Simulation summary

Compound	Symmetry	Case	Functional	Minimum optical phonon frequency ω_min at the Γ point (imaginary modes negative) [cm-1]
alpha-lithium oxide	-	+1.5% uniaxial strain along [001]	rigid-ion Morse (force field)	478.4
beta-vanadium pentoxide	P21/m, No. 11	-2.4% biaxial strain in the (001) plane	HSE06+D3(BJ)	95.65